Computed values

Task: estimate the HSE06 result for a Bi dopant on a Te site (site 2 of 4) in Ge7SSe2Te4 (space group #8) (sublattice concentration 1/12).
Answer: computed maximum gap around the Fermi energy 0.471 eV and computed energy gap between occupied and unoccupied states 0.000 eV